With r2SCAN meta-GGA, we obtain for Cu5Sn2S7 (space group C2) a cell volume V of 546.6 Å³ and a number of formula units Z of 2.

Calculations on YNiSi (space group P4/nmm) with OFR2 yield a cell volume V of 104.2 Å³ and a number of formula units Z of 2.

Calculations on K3Ni3GeTa3O17 (space group P3m1) with r2SCAN meta-GGA yield a cell volume V (27 atoms) of 295.6 Å³.

With r2SCAN-L, we obtain for scandium oxide (space group R-3) a cell volume V (hexagonal axes, 30 atoms) of 370.2 Å³.

With r2SCAN+rVV10, we obtain for lithium iodate (space group P6_3) a cell volume V (Z = 2) of 129.2 Å³.

With SCAN+rVV10, we obtain for pyrite-type MnTe2 (space group Pa-3) a cell volume V (Z = 4) of 331.5 Å³.

With SevenNet-l3i5 (machine-learned potential), we obtain for ScGe3 (space group Cmcm) a cell volume V (Z = 4) of 300.2 Å³.

Calculations on Ta2V2CN (space group P-3m1) with WC yield a cell volume V of 72.45 Å³ and a number of atoms in the cell of 6.

Calculations on Ca3Au5 (space group P-62m) with r2SCAN meta-GGA yield a cell volume V (Z = 1) of 182.1 Å³.

Calculations on Ga3AlSb4 (space group P3m1) with DFT-LDA yield a cell volume V of 222.4 Å³ and a number of formula units Z of 1.

With PET-OMat-S (machine-learned potential), we obtain for AuCoSn2 (space group Imm2) a cell volume V (16 atoms) of 322.0 Å³ and a volume per atom of 20.12 Å³.

Calculations on HfZr3O8 (space group Amm2) with PET-OMat-S (machine-learned potential) yield a cell volume V (24 atoms) of 275.5 Å³.